r²SCAN+rVV10 predicts that FeLa₆Br₁₀ (P4₁) has an energy above hull (E_hull) of 0.0 meV per atom, an E_coh per atom of 4.51 eV/atom and a volumetric mass density of 5.49 g/cc.

r²SCAN predicts that Np₂CeK₃O₉ (Cm) has an energy above hull (E_hull) of 44 meV per atom, an E_coh per atom of 5.70 eV/atom, a volumetric mass density of 6.08 g/cc and a formation energy per atom including spin-orbit coupling of -3.006 eV/atom.

r²SCAN gives W₃Lu₂O₁₂ (Pbcn) an energy above hull (E_hull) of 0.0 meV per atom, an E_coh per atom of 6.75 eV/atom, a volumetric mass density of 5.29 g/cc and a formation energy per atom including spin-orbit coupling of -2.820 eV/atom.

r²SCAN+rVV10 gives LuLiCs₂Sb₂ (Ibam) an energy above hull (E_hull) of 0.0 meV per atom, an E_coh per atom of 3.10 eV/atom, a volumetric mass density of 5.05 g/cc and a formation energy per atom including spin-orbit coupling of -0.873 eV/atom.

r²SCAN predicts that K2Cr3O10 (P21/c) has an energy above hull (E_hull) of 17 meV per atom, an E_coh per atom of 4.63 eV/atom and a volumetric mass density of 2.73 g/cc.

r²SCAN+rVV10 predicts that K3Er3ZrSe8 (R-3m) (remark: 4f levels left out) has an energy above hull (E_hull) of 6 meV per atom and a volumetric mass density of 5.12 g/cc.

r²SCAN gives PuAg₂Na₂Se₄ (C2/m) an energy above hull (E_hull) of 13 meV per atom, an E_coh per atom of 3.43 eV/atom, a volumetric mass density of 6.24 g/cc and a formation energy per atom including spin-orbit coupling of -1.076 eV/atom.

r²SCAN+rVV10 gives PbRbSb (P6₃mc) an energy above hull (E_hull) of 0.0 meV per atom, an E_coh per atom of 2.66 eV/atom, a volumetric mass density of 5.78 g/cc and a formation energy per atom including spin-orbit coupling of -0.410 eV/atom.

r²SCAN+rVV10 gives PuB₂O₆ (C2) an energy above hull (E_hull) of 0.0 meV per atom, an E_coh per atom of 6.37 eV/atom, a volumetric mass density of 5.28 g/cc and a formation energy per atom including spin-orbit coupling of -2.692 eV/atom.

r²SCAN+rVV10 predicts that Ba₅Sb₂OS (P4/mmm) has an energy above hull (E_hull) of 69 meV per atom, an E_coh per atom of 4.40 eV/atom, a volumetric mass density of 5.00 g/cc and a formation energy per atom including spin-orbit coupling of -1.887 eV/atom.

r²SCAN+U+rVV10 gives MnMgRb₂Br₆ (R3̄m) an energy above hull (E_hull) of 14 meV per atom and a volumetric mass density of 3.99 g/cc.

r²SCAN predicts that Ni2Pd6Cu (Fmmm) has an energy above hull (E_hull) of 7 meV per atom, an E_coh per atom of 4.24 eV/atom and a volumetric mass density of 10.98 g/cc.

r²SCAN+rVV10 gives C₇H₆AgClO₃ (C2/c) an energy above hull (E_hull) of 238 meV per atom, an E_coh per atom of 4.87 eV/atom and a volumetric mass density of 2.41 g/cc.

r²SCAN predicts that CsPN₂ (C2/c) has an energy above hull (E_hull) of 0.0 meV per atom, an E_coh per atom of 4.09 eV/atom and a volumetric mass density of 4.02 g/cc.

r²SCAN gives PdZnP₂O₇ (Imma) an energy above hull (E_hull) of 30 meV per atom, an E_coh per atom of 4.82 eV/atom and a volumetric mass density of 4.74 g/cc.

r²SCAN predicts that Cu₂RbCs₃F₉ (P3̄m1) has an energy above hull (E_hull) of 47 meV per atom, an E_coh per atom of 3.69 eV/atom and a volumetric mass density of 5.01 g/cc.

r²SCAN+rVV10 gives AuCs₃HF (P2₁/m) an energy above hull (E_hull) of 57 meV per atom, an E_coh per atom of 2.68 eV/atom, a volumetric mass density of 4.95 g/cc and a formation energy per atom including spin-orbit coupling of -1.102 eV/atom.

r²SCAN+U gives PdNiO₃ (C2/c) an energy above hull (E_hull) of 151 meV per atom and a volumetric mass density of 6.29 g/cc.

r²SCAN+U gives W₂CoLa₂Ba₂O₁₂ (R3̄m) an energy above hull (E_hull) of 25 meV per atom and a volumetric mass density of 7.63 g/cc.

r²SCAN+U gives YBiCr2O8 (F222) an energy above hull (E_hull) of 48 meV per atom, a volumetric mass density of 5.37 g/cc and a formation energy per atom including spin-orbit coupling of -2.159 eV/atom.

r²SCAN+U gives PuNiNa₂O₆ (P2₁/c) an energy above hull (E_hull) of 104 meV per atom and a volumetric mass density of 6.45 g/cc.

r²SCAN+U gives VCaK₂F₆ (Fm3̄m) an energy above hull (E_hull) of 17 meV per atom and a volumetric mass density of 3.02 g/cc.

r²SCAN predicts that CuSeO₄ (P1̄) has an energy above hull (E_hull) of 21 meV per atom, an E_coh per atom of 3.64 eV/atom and a volumetric mass density of 4.14 g/cc.

r²SCAN+rVV10 predicts that C₁₀H₁₄O₄ (C2) has an energy above hull (E_hull) of 200 meV per atom, an E_coh per atom of 4.65 eV/atom and a volumetric mass density of 1.51 g/cc.

r²SCAN predicts that Rb2SrP4O12 (I-4) has an energy above hull (E_hull) of 0.0 meV per atom, an E_coh per atom of 5.28 eV/atom and a volumetric mass density of 3.20 g/cc.

r²SCAN+rVV10 predicts that PuCuCl₆ (C2/m) has an energy above hull (E_hull) of 49 meV per atom, an E_coh per atom of 3.56 eV/atom, a volumetric mass density of 4.22 g/cc and a formation energy per atom including spin-orbit coupling of -1.608 eV/atom.

r²SCAN+rVV10 gives CuAuAl2Te4 (Pmn21) an energy above hull (E_hull) of 35 meV per atom, an E_coh per atom of 3.52 eV/atom, a volumetric mass density of 6.07 g/cc and a formation energy per atom including spin-orbit coupling of -0.326 eV/atom.

r²SCAN+rVV10 predicts that C₁₄H₁₅N₃ (P1̄) has an energy above hull (E_hull) of 217 meV per atom, an E_coh per atom of 4.90 eV/atom and a volumetric mass density of 1.30 g/cc.

r²SCAN gives Ag2PbF4 (I41/amd) an energy above hull (E_hull) of 32 meV per atom, an E_coh per atom of 3.45 eV/atom, a volumetric mass density of 7.43 g/cc and a formation energy per atom including spin-orbit coupling of -1.669 eV/atom.

r²SCAN gives Li₆Rb₅B₁₁O₂₂ (C2) an energy above hull (E_hull) of 2 meV per atom, an E_coh per atom of 5.77 eV/atom and a volumetric mass density of 2.87 g/cc.

r²SCAN+U gives FeLa₂SbO₇ (Imma) an energy above hull (E_hull) of 18 meV per atom, a volumetric mass density of 6.36 g/cc and a formation energy per atom including spin-orbit coupling of -2.735 eV/atom.

r²SCAN+rVV10 predicts that LiAlS3O6Cl4 (Pnma) has an energy above hull (E_hull) of 90 meV per atom, an E_coh per atom of 3.92 eV/atom and a volumetric mass density of 2.07 g/cc.